Simulation summary

Calculations on monoclinic (H3O)(H2)Cl·2H2O (space group No. 9) with r2SCAN+rVV10 yield a conventional cell volume (Z = 4) of 507.0 Å³. With r2SCAN+rVV10, we obtain for trigonal CsSrSmBr6 (space group No. 163) a conventional cell volume (18 atoms) of 755.5 Å³.